rev-vdW-DF2 predicts that WMoSe$_2$Te$_2$ [#156] has a unit-cell volume of 137.5 Å³ and a number of formula units Z of 1. SevenNet-0 (machine-learned potential) gives Mn$_2$MgF$_6$ [#164] (remark: not the ground state) a unit cell volume of 103.1 Å³ and a number of formula units Z of 1.